r2SCAN shifted to the HSE06 gap predicts that zinc succinate (space group #15) has a RI (long-wavelength limit) of 1.58, an optical permittivity ε_opt of 2.50, a refractive index at a wavelength of 589 nm of 1.60, a zero-frequency electronic birefringence Δn(0) of 0.151, a birefringence Δn at 589 nm of 0.158 and an Abbe number V_d of 59. r2SCAN + SOC predicts that half-Heusler LiInGe (space group F-43m) (remark: The undoped crystal's own electrons and holes change the coefficient by 10 μV/K or more up to 10¹⁸ per cm³ at 300 K, up to 10¹⁹ at 600 K and up to 10²⁰ at 900 K, and the second set's often at heavier doping and lower temperature too. Those values, of which some even have their sign reversed, hang on the gap, and on giving electrons and holes the same relaxation time. r2SCAN can close a real gap) has an intrinsic thermopower at room temperature of -57 uV/K, an intrinsic thermopower at 600 K of -78 uV/K and an intrinsic thermopower at 900 K of -60 uV/K.